Computed values

| Crystal | Space group | Method | Result |
|---|---|---|---|
| NaCaScBr6 | P-31c | r2SCAN+rVV10 | electron eff. mass (ab plane) 6.3 m_e; electron effective mass along c 36 m_e |
| SrNiPt | P6<sub>3</sub>/mmc, no. 194 | r2SCAN | free-carrier plasma energy without interband screening 2.07 eV; smallest eigenvalue of the unscreened plasma frequency tensor 2.01 eV; ħω of the lowest plasmon 8.48 eV; solar absorptance at zero transmittance 52 %; luminous transmittance of a 10 nm thick film 27 %; hyperbolic bandwidth 0.00 eV |
| KCrGeS<sub>3</sub> | P2<sub>1</sub>/m, no. 11 | r2SCAN | m*<sub>h</sub>,b 0.49 m_e; m<sub>h</sub>* (19° from c*) 1.3 m_e; hole band mass in a direction inclined at 19° to [100] 8.0 m_e |
| P4/nmm CaHCl(001) on Pm-3m SrTiO3(100) | - | r2SCAN+rVV10 with HSE06 band edges | hole barrier from CaHCl into SrTiO<sub>3</sub> -0.663 eV; electron barrier from SrTiO<sub>3</sub> into CaHCl 0.923 eV |